Calculated properties

When V_O in orthorhombic BaSi₂O₅ (site 8d at 0.09 0.04 0.76, in the growth that favours it most) is calculated with r²SCAN with HSE06 band edges (remark: further charges may be stable), the E_form at the VBM (q = +2) is -5.68 eV, the E_form at the VBM (q = +1) is -1.92 eV and the E_form at the VBM (q = 0) is 1.03 eV. When RbAm2Cl8 (C2/m) is calculated with r²SCAN+rVV10, the average volume of rubidium atoms by Bader partitioning is 26.5 Å³, the average volume of americium atoms by Bader partitioning is 18.2 Å³ and the average volume of chlorine atoms by Bader partitioning is 27.4 Å³. We ran r²SCAN+rVV10 on orthorhombic POCl₃ (Pnma) and found that its shear modulus is 6.8 GPa, its Young's modulus is 16.8 GPa, its Poisson's ratio is 0.24, its volumetric mass density is 2.16 g/cm3, its hydrostatic bulk modulus is 10.7 GPa and its elastic anisotropy (universal index) is 0.62. We ran r²SCAN+rVV10 on rhombohedral La₂PtS (R3̄m) and found that its bare conduction-electron plasma energy Ep is 2.60 eV, its lowest principal unscreened plasma frequency is 1.88 eV, its energy of the lowest plasmon mode is 11.49 eV, its solar absorptivity of the opaque material is 59 %, its visible light transmittance of a 10 nm film is 74 % and its spectral width of the hyperbolic regime is 0.00 eV. We ran r²SCAN shifted to the HSE06 gap on trigonal RbCu₃O₂ (P3̄m1) and found that its E_onset (direct absorption, α = 1/μm) is 2.82 eV, its computed E_onset − Eg is 0.08 eV, its E_onset (direct absorption, α = 10/μm) is 3.54 eV, its direct-transition absorption coefficient α(589 nm) is 0.00 per μm and its theoretical maximum power conversion efficiency of a 0.5 μm thick solar cell from direct absorption is 6.4 %. We ran HSE06 hybrid DFT on monoclinic TlFe₂PdCl₈ (C2/m) and found that its computed lowest direct bandgap is 1.58 eV. When Cu2MgMn3O8 (P4332) is calculated with r²SCAN+SOC, the orbital magnetic moment of copper with spins along the a axis is 0.018 μB and the orbital magnetic moment of manganese with spins along the a axis is -0.014 μB. When trigonal LaCrReO₆ (P3̄1c) is calculated with r²SCAN+U, the hull distance is 42 meV atom⁻¹, the volumetric mass density is 6.61 g/cm3 and the ΔEf with SOC is -2.565 eV per atom. When the (001) surface of Cu2MgO4 (I41/amd) is calculated with r2SCAN meta-GGA, the E_ads(H₂O) on a metal or metalloid ion is -0.52 eV, the E_ads(NH₃) on a metal or metalloid ion is -0.61 eV and the E_ads(H₂O) − E_ads(NH₃) on a metal or metalloid ion is 0.09 eV. We ran r²SCAN+SOC on holes in orthorhombic Sb₃AsS₆ (Pmc2₁) (remark: The undoped crystal's own electrons and holes change the coefficient by 10 μV/K or more up to 10¹⁸ per cm³ at 900 K, and the second set's often at heavier doping and lower temperature too. Those values hang on the gap, and on giving electrons and holes the same relaxation time. r2SCAN usually makes a gap too narrow. HSE06 gives these bands a gap of 1.42 eV) and found that its max. power factor/τ (T = 300 K) is 10 ×10¹⁰ W/(m K² s), its max. power factor/τ (T = 600 K) is 16 ×10¹⁰ W/(m K² s) and its max. power factor/τ (T = 900 K) is 26 ×10¹⁰ W/(m K² s). When AgYTe₂(001) contacted by rock-salt NbN(100) is calculated with r²SCAN+rVV10 with HSE06 band edges (remark: this method failed a lab check: a barrier's change between two metals on one substrate), the Schottky barrier height for electrons is 0.42 eV and the Schottky barrier height for holes is 1.02 eV. When the P_Si-Hᵢ complex in α-quartz SiO₂ (P3₂21) is calculated with HSE06 hybrid DFT, the pair binding energy (P_Si[+] + Hᵢ[-] → (P_Si-Hᵢ)[0], > 0 is attractive) is 2.14 eV. When the random-alloy phase of AgAlTeS (I4̄2d) is calculated with r²SCAN+rVV10, the heat of mixing is 40.4 meV atom⁻¹, the interaction parameter Ω is 0.323 eV per shared site, the volumetric mass density is 4.86 g/cm3 and the V/V_Vegard − 1 is -0.6 %. We ran r2SCAN meta-GGA on orthorhombic MnNiAs(210) surface (Pnma) and found that its electron work function is 4.44 eV. We ran r²SCAN+rVV10 on monoclinic La₆Sb₃As₂Te (C2/m) and found that its 5d-projected electron count per La site in the occupied bands is 2.0, its 4f-projected electron count per La site in the occupied bands is 0.2, its occupied La 4f band center relative to the Fermi level is -1.84 eV, its 5s-projected electron count per Sb site in the occupied bands is 1.5, its occupied Sb 5s band center relative to the Fermi level is -8.90 eV and its 5p-projected electron count per Sb site in the occupied bands is 3.7. We ran r2SCAN meta-GGA on hexagonal Sc₃Ir₂Ga₃ (P6̄2m) and found that its shear modulus is 32.8 GPa, its Young's modulus is 89.1 GPa, its Poisson's ratio is 0.36, its volumetric mass density is 8.48 g/cm3, its hydrostatic bulk modulus is 99.7 GPa and its elastic anisotropy (universal index) is 4.7. When a KF(100)/KErS₂(101̄4) heterostructure is calculated with r²SCAN+rVV10 with HSE06 band edges (remark: 4f levels left out), the band offset VBM(KF) − VBM(KErS₂) is -4.46 eV and the band offset CBM(KF) − CBM(KErS₂) is 0.74 eV. We ran r²SCAN+rVV10 on TaV3Te8 (R-3m) and found that its density of states at the Fermi level is 0.51 per eV per atom. When orthorhombic Ti₂NbIn(001) surface (Cmcm) (7.1 Å film) is calculated with r²SCAN+SOC, the computed VBM–CBM gap is 0.00 eV. When tetragonal LaYO₂Te (I4mm) is calculated with r²SCAN+SOC, the intrinsic electron or hole concentration at 900 K is 2.9e+15 per cm³. We ran DFT-LDA on tetragonal AgCuSn (I4/mmm) and found that its cell volume per atom is 17.2 Å³/atom. We ran r²SCAN+rVV10 on orthorhombic NiSCl (Pmmn) and found that its centre-to-centre layer separation in the crystal is 6.89 Å and its closest atomic contact between neighboring layers is 3.53 Å. We ran PET-OMAD-S+D3(BJ) (machine-learned potential) on orthorhombic ordered In₀.₂₅Ga₀.₇₅Sb (Amm2) and found that its compression modulus is 49 GPa. We ran r2SCAN meta-GGA on orthorhombic Ag₂SbAsS₄ (Imma) and found that its absorption cross section per particle volume (C_abs/V) for a small sphere immersed in water, 400 to 700 nm is 6.1 μm²/μm³ and its absorption cross section per particle volume (C_abs/V) for a small sphere immersed in water, 700 to 1350 nm is 1.1 μm²/μm³. When monoclinic Ag₅Au₂Zn₁₂ (C2/m) is calculated with r2SCAN meta-GGA, the silver 4d density of states at the Fermi energy per eV per silver atom is 0.032, the gold 5d density of states at the Fermi energy per eV per gold atom is 0.045 and the zinc 3d density of states at the Fermi energy per eV per zinc atom is 0.005. We ran r²SCAN with HSE06 band edges on the C₄₉-TiSi₂–Si(001) interface, with As segregated at the interface (remark: this method failed its lab check) and found that its Schottky barrier height for electrons is 0.59 eV and its Schottky barrier height for holes is 0.53 eV. When C12H12Cl4N2O2Pu (P-1) is calculated with HSE06 hybrid DFT, the computed lowest direct bandgap is 2.56 eV. We ran r2SCAN meta-GGA on Sn9Si (R3m) (+3% biaxial strain in the (0001) plane) and found that its lowest Γ-point phonon frequency excluding acoustic modes (imaginary reported as negative) is 28.17 1/cm. We ran r²SCAN+rVV10 on BaAg2ThBr8 (P-1) and found that its hull distance is 83 meV atom⁻¹, its crystal binding energy relative to isolated atoms is 3.76 eV per atom, its volumetric mass density is 5.06 g/cm3 and its ΔEf with SOC is -1.522 eV per atom. When orthorhombic Ca₄Pd₃Au (Pmm2) is calculated with r2SCAN meta-GGA, the spectral width of the hyperbolic regime is 0.00 eV and the absorptive part ε2 of the interband dielectric function averaged from 800 to 2500 nm is 23. We ran r2SCAN meta-GGA on Fe5Si3 (Pbam) and found that its density of states at the Fermi level is 0.52 per eV per atom. We ran r²SCAN+U on CaFeTi(PO4)3 (R3c) and found that its hull distance is 0.0 meV atom⁻¹ and its volumetric mass density is 3.08 g/cm3.